Calculated properties

We ran r2SCAN+rVV10 shifted to the HSE06 gap on C$_{12}$H$_{13}$B$_{2}$N in P$\bar{1}$ and found that its refractive index at long wavelengths is 1.90, its electronic permittivity is 3.61, its refractive index at 589 nm is 1.99, its birefringence at long wavelengths is 0.508, its birefringence at 589 nm is 0.627 and its Abbe number is 11.

We ran r2SCAN shifted to the HSE06 gap on LaO2 in P-1 and found that its refractive index at long wavelengths is 1.95, its electronic permittivity is 3.80, its refractive index at 589 nm is 2.04, its birefringence at long wavelengths is 0.097, its birefringence at 589 nm is 0.116 and its onset of direct absorption at 1 per μm is 2.49 eV.

When Cu$_{5}$YS$_{4}$ in Immm is calculated with r2SCAN shifted to the HSE06 gap, the refractive index at long wavelengths is 2.98, the electronic permittivity is 8.87, the refractive index at 589 nm is 3.27, the birefringence at long wavelengths is 0.274, the birefringence at 589 nm is 0.305 and the onset of direct absorption at 1 per μm is 1.39 eV.

When UNiBa$_{2}$O$_{6}$ in Fm$\bar{3}$m is calculated with r2SCAN+U shifted to the HSE06 gap, the refractive index at long wavelengths is 2.11, the electronic permittivity is 4.44, the refractive index at 589 nm is 2.17, the Abbe number is 26, the onset of direct absorption at 1 per μm is 4.10 eV and the computed onset above band gap is 0.87 eV.

When K4SnSe4 in Pnma is calculated with r2SCAN+rVV10 shifted to the HSE06 gap, the refractive index at long wavelengths is 2.04, the electronic permittivity is 4.15, the refractive index at 589 nm is 2.17, the birefringence at long wavelengths is 0.019, the birefringence at 589 nm is 0.043 and the onset of direct absorption at 1 per μm is 2.74 eV.

We ran r2SCAN+rVV10 shifted to the HSE06 gap on Cs2NaPuBr6 in Fm-3m and found that its refractive index at long wavelengths is 1.68, its electronic permittivity is 2.83, its refractive index at 589 nm is 1.71, its Abbe number is 45, its onset of direct absorption at 1 per μm is 4.12 eV and its computed onset above band gap is 0.58 eV.

When Cs2AuBr5 in I4mm is calculated with r2SCAN+rVV10 shifted to the HSE06 gap, the refractive index at long wavelengths is 2.32, the electronic permittivity is 5.36, the refractive index at 589 nm is 1.95, the birefringence at long wavelengths is 0.599, the birefringence at 589 nm is 0.082 and the onset of direct absorption at 1 per μm is 1.76 eV.

We ran r2SCAN+rVV10 shifted to the HSE06 gap on NdRbSiSe$_{4}$ in P2$_{1}$/m and found that its refractive index at long wavelengths is 2.32, its electronic permittivity is 5.39, its refractive index at 589 nm is 2.45, its birefringence at long wavelengths is 0.096, its birefringence at 589 nm is 0.125 and its Abbe number is 13.